Q: What does MACE-MPA-0 (machine-learned potential) give for MgCd3Zn3O7 [#8]?
A: The unit-cell volume (Z = 2) is 395.7 Å³.